First-principles data

With r2SCAN+rVV10 with HSE06 band edges, we obtain for a film of AlSb(110) on CoCr2O4(110) a VBO (AlSb relative to CoCr2O4) of 1.89 eV and a CBO (AlSb relative to CoCr2O4) of -0.41 eV.
Calculations on ordered Ba0.5Ca0.5IrN in P-4m2 with r2SCAN yield an unscreened Drude plasma frequency ħω_p of 5.36 eV, a lowest principal unscreened plasma frequency of 1.28 eV, a lowest-energy plasmon of 11.82 eV, a plasmonic quality factor −ε1/ε2 at 633 nm of 0.39 and a solar absorptivity of the opaque material of 42 %.
Calculations on C5H3Cl2HgI2N in C2/c with r2SCAN+rVV10 yield an E(VB) − E(VB−1) of 0.00 eV.
With PBEsol, we obtain for Lu2Hf2O5Se2 in I4/mmm (lattice parameters set to La2Hf2O5Se2 values) a lowest Γ-point phonon frequency excluding acoustic modes (imaginary reported as negative) of 40.18 cm-1, a relative permittivity εr (electronic contribution, averaged over directions) of 5.841, a long-wavelength index of refraction (isotropic average) of 2.417 and a ne − no of -0.104.